DFT results

When L12 Pd3Au (Pm-3m) is calculated with r2SCAN+rVV10, the volume of the conventional unit cell (4 atoms) is 61.25 Å³.
When SiO2 (#82) is calculated with CHGNet 0.3.0 (machine-learned potential), the volume of the conventional unit cell is 396.8 Å³ and the number of formula units Z is 8.
When RaZrS3 (Pnma) is calculated with r2SCAN+rVV10, the volume of the conventional unit cell is 510.4 Å³ and the number of formula units Z is 4.
When Li2AuAs (#225) is calculated with SevenNet-0 (machine-learned potential), the volume of the conventional unit cell is 251.1 Å³ and the number of atoms in the cell is 16.